First-principles data

r²SCAN+rVV10 predicts that amorphous Hf70Zn30 oxide (remark: a learned potential made the glass) has a mass per unit volume of 8.69 g/cm3.
r²SCAN predicts that Cd$_{2}$Si$_{3}$Se$_{6}$S$_{2}$ (P2, monoclinic) has a theoretical density of 4.15 g/cm3, a decomposition energy ΔE$_{d}$ (compound minus competing phases) of 38 meV/atom and a cohesive energy of 3.48 eV atom⁻¹.